1. orthorhombic SeSi (No. 36): rev-vdW-DF2 cell volume (8 atoms) 194.0 Å³
2. hexagonal Mo$_2$N$_3$Nb (No. 182): DFT-HSE06 unit cell volume (Z = 2) 120.4 Å³
3. orthorhombic S$_2$Sr$_3$Te (No. 71): r²SCAN+rVV10 conventional cell volume 365.6 Å³, number of formula units Z 2
4. orthorhombic Cl$_2$N$_2$TiZr (No. 25): MACE-MPA-0+D3(BJ) (machine-learned potential) unit cell volume 110.0 Å³, number of formula units Z 1
5. RbPbSbCl6 (P312): DFT-r2SCAN cell volume V 321.6 Å³, number of atoms in the cell 9
6. orthorhombic As$_2$Cs$_2$GaNa (No. 72): vdW-DF3-opt2 cell volume (Z = 4) 741.1 Å³
7. cubic GeMg$_2$S$_4$ (No. 227): r²SCAN+rVV10 unit cell volume 1085 Å³, number of formula units Z 8
8. monoclinic InSb$_5$Te$_9$ (No. 8): r²SCAN+D3(BJ) cell volume V (Z = 2) 975.7 Å³
9. GdScS3 (Pnma): revPBE unit-cell volume 444.8 Å³, number of formula units Z 4, volume per atom 22.24 Å³
10. TaNbCN (Pmn21): DFT (LDA) cell volume V (8 atoms) 86.26 Å³
11. orthorhombic AlN$_3$Sc$_2$ (No. 71): DFT-PBE unit cell volume (12 atoms) 127.3 Å³
12. tetragonal EuGaRu (No. 129): DFT-r2SCAN unit cell volume (Z = 2) 132.4 Å³, volume per atom 22.07 Å³
13. triclinic Bi$_2$S$_6$SbSc (No. 1): DFT-PBEsol cell volume 507.0 Å³, number of atoms in the cell 20
14. rhombohedral C$_2$Ge$_5$Pb$_3$Si$_4$ (No. 160): PET-OMAD-S (machine-learned potential) volume of the conventional unit cell (hexagonal axes) 904.5 Å³, number of formula units Z 3, volume per atom 21.54 Å³
15. Ba2Hg3Pd7O14 (C2/m): DFT-r2SCAN unit cell volume 730.1 Å³, number of formula units Z 2
16. trigonal As$_4$B$_3$Bi$_2$Ga$_3$ (No. 156): DFT-PBEsol cell volume (12 atoms) 246.1 Å³, volume per atom 20.51 Å³